First-principles data

With r²SCAN, we obtain for CoO$_{3}$V in C2/m a largest local moment of 2.45 μB, a magnetisation μ$_{0M}$ of 0.00 T and an E(lowest non-FM order) − E(FM) of -46 meV per magnetic atom.
Calculations on HTT lanthanum cuprate with r2SCAN+rVV10 yield a largest local moment of 0.50 μB, a magnetisation μ$_{0M}$ of 0.00 T and an E(lowest non-FM order) − E(FM) of -92 meV per magnetic atom. In experiments on La2CuO4 (Cmce), the ordered moment is 0.5 μB (for Cu, approximate).